| formula | functional | remark | result |
|---|---|---|---|
| Fm-3m HfB12(110)/Pn-3m Cu2O(110) | r²SCAN+rVV10 | this method failed a lab check: work of separation | work of separation (WoS) 2.86 J m-2 |
| Fm-3m Al(100) on P4/mmm MnAl(001) | r²SCAN+rVV10 | - | work of separation (WoS) 4.10 J m-2; shortest interatomic distance across the interface 2.64 angstrom; ΔΦ (film relative to the substrate) 0.526 eV |
| Ia-3 Y2O3(110) on Fm-3m CaF2(110) | r²SCAN+rVV10 | - | work of separation (WoS) 1.97 J m-2; shortest interatomic distance across the interface 2.23 angstrom; interface dipole 0.102 eV |
| Ia-3 Lu2O3(100)/Fm-3m CaO(100) | r²SCAN+rVV10 | - | work of separation (WoS) 1.19 J m-2; shortest interatomic distance across the interface 2.07 angstrom; interface dipole 0.29 eV |
| P6_3/mmc V2AlC(0001)/Fd-3m YPt2(111) | r²SCAN+rVV10 | - | work of separation (WoS) 4.34 J m-2; shortest interatomic distance across the interface 2.44 angstrom; ΔΦ (film relative to the substrate) -0.16 eV |
| Fm-3m Ag(111)/Pnma BaSi2O5(100) | r²SCAN+rVV10 | this method failed a lab check: work of separation | work of separation (WoS) 0.333 J m-2 |
| Ia-3 Y2O3(110)/P-4m2 CdZnTe2(112) [zincblende (110)] | r²SCAN+rVV10 | - | work of separation (WoS) 0.559 J m-2; shortest interatomic distance across the interface 1.96 angstrom; interface dipole -1.69 eV |
| Pm-3m ZrRh3(100)/P6_3/mmc MoS2(0001), fit 2 | r²SCAN+rVV10 | this method failed a lab check: work of separation | work of separation (WoS) 1.88 J m-2 |